DFT results

## SrHBr₃ [#33]
r2SCAN+rVV10 shifted to the HSE06 gap results
RI (long-wavelength limit): 1.82
ε_∞: 3.32
refractive index at 589 nm: 1.86
double refraction at long wavelengths: 0.074
refractive-index anisotropy at 589 nm: 0.081
Abbe number: 34

## copper magnesium indium sulfide CuMg₂InS₄ [#121]
r²SCAN results
ab-plane effective electron mass: 0.23 m_0
electron mass parallel to the c-axis: 0.28 m_0

## Sr₃BaTe₂Se₂ [#166], Rb_Sr defect
r2SCAN, against HSE06's band edges results
acceptor charge transition level referenced to the VBM: 0.30 eV
depth ΔE of the deepest defect level from the closer of E_c and E_v: 0.30 eV
defect emission peak energy: 1.91 eV
classical carrier capture barrier ΔE_b: 2.84 eV

## barium dodecahydro-closo-dodecaborate [#159]
r²SCAN results
bulk modulus K: 18 GPa

## GeWO4 [C2/c]
r2SCAN+U results
elastic tensor component C46: -10.8 GPa

## zirconium tantalum nitride Zr₆Ta₆N [#227], without spin polarization
r²SCAN results
ρ: 10.88 g/cm^3
cohesive energy: 6.91 eV/atom
electronic density of states at the Fermi level N(E_F): 0.981 per eV per atom

## Ba-Ni-Sn compound BaNi₄Sn₁₂ [#204]
r²SCAN results
bandgap calculated with spin–orbit coupling (SOC): 0.00 eV

## Sr₃Li₄Ge₂N₆ [#12], conduction electrons
r2SCAN + SOC results
Seebeck coefficient at 900 K and a carrier concentration of 1e+18 cm⁻³: -636 μV/K
Seebeck coefficient at 900 K and a carrier concentration of 1e+19 cm⁻³: -440 μV/K
Seebeck coefficient at 900 K and a carrier concentration of 1e+20 cm⁻³: -258 μV/K
Seebeck coefficient at 900 K and a carrier concentration of 1e+21 cm⁻³: -102 μV/K